Simulation summary

PBEsol+DMFT at 600 K, paramagnetic gives cubic Cu$_6$InO$_8$ in Fm-3m a DFT+DMFT mass enhancement factor of 4.68, a DMFT-calculated electronic heat capacity coefficient per f.u. of 129.8 mJ/(mol K²), a largest unscreened (instantaneous) local moment along one axis within DMFT of 0.89 μB, a maximum single-axis long-lived local moment of the paramagnetic phase from DMFT of 0.54 μB and a calculated paramagnetic-phase band gap from dynamical mean-field theory of 0.0 eV.